Computed values

- Im-3m Ta(100) on Pmn21 Cu3PSe4(110): r2SCAN+rVV10 (remark: this method failed a lab check: work of separation) work of separation 3.61 J/m²
- I41/amd Sn(110) on Cmcm Nb2B3(010): r2SCAN+rVV10 work of separation 2.92 J/m², shortest distance across 2.78 Å, contact potential 0.366 eV
- hexagonal InGaO3(11-20) on top of tetragonal AlGaAs2(100) [zincblende (110)]: r2SCAN+rVV10 work of separation 1.61 J/m², shortest distance across 1.73 Å, interface dipole -1.39 eV
- Ti3SiN2 in P6_3/mmc, No. 194: r²SCAN (remark: metallic, and in good metals electrons carry most of the heat) electronic thermal conductivity by Wiedemann Franz at 300 K 14 W/(m K), bulk over shear modulus 1.59, longitudinal sound speed 9.08 km/s, transverse sound speed 5.31 km/s, mean sound speed 5.88 km/s, Debye temperature 781 K, minimum lattice thermal conductivity 2.2 W/(m K)
- AgInGeSe4 in I-4, No. 82: r2SCAN + SOC undoped Seebeck coefficient (a, 900 K) -658 μV/K, undoped Seebeck coefficient (c, 900 K) -535 μV/K
- MgAu2Ga3 in Immm, No. 71: r²SCAN states at the Fermi level 0.26 per eV per atom
- BiMg2O2(PO4) in Pnma, No. 62: r²SCAN theoretical band gap 4.3 eV
- K2Hg2HfI6 in C2/m: r2SCAN+rVV10 mean Bader charge (K) 0.84 e, mean Bader charge (Hg) -0.04 e, mean Bader charge (Hf) 2.08 e, mean Bader charge (I) -0.61 e
- KYVBr6 in P-31c, No. 163: r2SCAN+U+rVV10 field gradient Vzz (K) -0.51 ×10²¹ V/m², field gradient's asymmetry (K) 0.00, quadrupole coupling size (K) 0.738 MHz, highest NQR line (K) 0.369 MHz, field gradient Vzz (Y) 0.77 ×10²¹ V/m², field gradient's asymmetry (Y) 0.00
- Cu4(PO4)3 in P-1, No. 2: r²SCAN volume 12 Å³ per atom
- delafossite CuInO2 in R-3m, +2.25% shear strain between [0001] and [11-20]: GGA-PBEsol theoretical smallest direct gap 0.698 eV
- LiIn2SbTe2 in I-4m2, No. 119: LAK volume 36 Å³ per atom